Simulation summary

[r²SCAN] InY₂B₂ (Cmmm, no. 65): compression modulus = 81 GPa